Calculated properties

RhCaGe3 (100) [No. 223] | r²SCAN | γ_surf: 0.9 J/m^2
Ti2Tl2O7 [No. 12] | r²SCAN | me*: 0.81 m0
Fr2RbVF6 [R-3m] | HSE | largest sphere-integrated V moment magnitude: 1.55 μB
Pt4Ti3Sb4 [No. 121], for T = 300 K | r²SCAN | cubic anharmonicity of the forces at classical thermal amplitudes as a percentage of the harmonic term: 15 | percentage of the inverse lifetime of heat-carrying phonons due to four-phonon collisions: 4 | coherences' conductivity κC as a percentage of total lattice thermal conductivity: 1
Al2Ti6Ge [No. 189] | r²SCAN | elastic stiffness C11: 207 GPa | elastic stiffness C12: 83.2 GPa | elastic stiffness C13: 93.2 GPa | elastic stiffness C33: 147 GPa | elastic stiffness C44: 87.8 GPa
KCr5S8 [C2/m] | r²SCAN | ΔHf: -1.1 eV atom⁻¹
magnesium telluromolybdate (MgMoTeO6) [No. 18] | r²SCAN+rVV10 | phonon cutoff frequency: 986 cm⁻¹ | ωLO,max at Γ: 986 cm⁻¹ | arithmetic mean of the phonon frequencies: 378 cm⁻¹ | Debye temperature from the mean phonon frequency: 725 K | width of the widest forbidden frequency range between phonon bands: 130 cm⁻¹ | zero-point energy correction: 70.3 meV atom⁻¹
Hf2PSe (11-20) [No. 160], 5.4 Å thick layer | HSE | work function Φ: 3.6 eV